Simulation summary

| Crystal | Symmetry | Case | Functional | Result | experiment |
|---|---|---|---|---|---|
| OsCl2F2 | Cmmm, #65 | - | r2SCAN+rVV10 | energy above hull 0.0 meV/atom; cohesive energy 3.91 eV/atom; density 5.70 g/cm³; formation energy with spin-orbit coupling -1.318 eV/atom | - |
| Gd2TiO5 | P21/c, #14 | - | DFT-r2SCAN | log moment slope with log volume 0.02; hydrostatic bulk modulus 103 GPa | - |
| Cr2SiB2 | Cmmm, #65 | - | DFT-r2SCAN | mean Bader basin volume (Cr) 8.7 Å³; mean Bader basin volume (Si) 10.7 Å³; mean Bader basin volume (B) 7.8 Å³ | - |
| ordered AgGaTe0.5S1.5 | C2, #5 | - | AMSET without the carriers' screening of phonons (r2SCAN's bands fitted to HSE06's, with spin-orbit coupling) | mobility of electrons at 600 K by AMSET 123 cm²/(V s); peak power factor with electrons at 600 K by AMSET 4.8 μW/(cm K²); Seebeck coefficient with 10¹⁹ electrons per cm³ at 600 K by AMSET -177 μV/K; peak figure of merit with electrons at 600 K for an assumed lattice 0.24; mobility of electrons at 600 K by AMSET along the second-best axis 120 cm²/(V s); rate at which polar phonons scatter electrons in the pure crystal at 600 K 70.8 per ps | - |
| potassium ferrite | I-42d, #122 | - | DFT-r2SCAN | shear modulus 22 GPa; Young's modulus 60 GPa | - |
| Sr2Zn2TiN4 | P-3m1, #164 | - | DFT-r2SCAN | calculated band gap 0.24 eV | - |
| MoNi9Ge2 | P4/mmm, #123 | - | DFT-r2SCAN | nearest neighbours (Ni–Ge) 2.48 Å; nearest neighbours (Mo–Ni) 2.51 Å; nearest neighbours (Ni–Ni) 2.51 Å | - |
| ordered CaPd2Sn0.5Si1.5 | P-4m2, #115 | - | DFT-r2SCAN | plasma frequency 5.12 eV; rms Fermi velocity 6.76 ×10⁵ m/s; resistivity times mean free path 13.0 ×10⁻¹⁶ Ω m²; lowest plasma frequency 3.19 eV; highest plasma frequency 5.85 eV; resistivity times mean free path along best axis 9.78 ×10⁻¹⁶ Ω m² | - |
| CdRu2O6 | P-31m | - | DFT-r2SCAN | energy above hull 5 meV/atom; cohesive energy 4.55 eV/atom; density 6.26 g/cm³ | - |
| BaAg2GeS4 | I-42m, #121 | - | DFT-HSE06 | calculated least direct gap 2.17 eV; calculated band gap with spin-orbit coupling 1.66 eV | band gap = 2.12 eV (tetragonal) |
| K2Mg(SeO4)2·6H2O | P21/c | - | DFT-r2SCAN | nearest neighbours (H–O) 0.98 Å; nearest neighbours (Se–O) 1.64 Å; nearest neighbours (Mg–O) 2.02 Å; nearest neighbours (K–O) 2.74 Å | - |
| Fmmm Cs2P3(111) on F-43m GaSb(100) | - | - | r2SCAN+rVV10 | work of separation 0.34 J/m²; shortest distance across 2.61 Å; interface dipole -2.24 eV | - |
| BaCaAgF7 | P21/c, #14 | - | DFT-r2SCAN | electron effective mass 33.00 electron masses | - |
| wurtzite beryllium oxide | - | - | r2SCAN+D3(BJ) | calculated band gap 8.67 eV | band gap = 10.4 eV |
| ordered MgTe0.8Se0.2 | P3m1, #156 | (11-20) face | r2SCAN+rVV10 | surface energy 0.44 J/m² | - |
| Zr3NbC4 | Cmmm, #65 | - | DFT-r2SCAN | interband ε2 (3 eV) 14; interband ε2 (5 eV) 11 | - |